Calculated properties

tetragonal La4SnSb2 [I-42d] by DFT-r2SCAN (remark: the crystal is unstable) => energy liberated by reaction with solid Al 0.81 eV per Al atom